Within r²SCAN+rVV10, Mg3Co2Zn in No. 227 is found to have a total spin moment of 0.00 μB per formula unit.

Co3Se4 in C2/m was studied in r²SCAN+rVV10, where its total spin moment equals 0.00 μB per formula unit.

HgBrCl in No. 19 was studied in r²SCAN+rVV10, where its total spin moment equals 0.00 μB per formula unit.

Ca5Ni2Zn in No. 140 was studied in GGA-PBE, where its total spin moment equals 0.00 μB per formula unit.

Y2FeIn in No. 123 was studied in r²SCAN, where its total spin moment equals 1.94 μB per formula unit.

Within r²SCAN+U+rVV10, NaTlV2Cl8 in No. 148 is found to have a total spin moment of 4.00 μB per formula unit.

Ti3Zn2Ga in No. 123 was studied in r²SCAN+rVV10 (remark: the magnetic order is undecided), where its total spin moment equals 0.00 μB per formula unit.

Pb2GeO4 in No. 135 was studied in r²SCAN, where its total spin moment equals 0.00 μB per formula unit.

Within GGA-PBE, famatinite Cu3SbS4 in I-42m is found to have a total spin moment of 0.00 μB per formula unit.

SrCaSn2S4 in No. 99 was studied in r²SCAN, where its total spin moment equals 0.00 μB per formula unit.

SrBiCuTe3 in No. 63 was studied in r²SCAN+rVV10, where its total spin moment equals 0.00 μB per formula unit.

Within r²SCAN+rVV10, AgAlTe2 in I-42d is found to have a total spin moment of 0.00 μB per formula unit.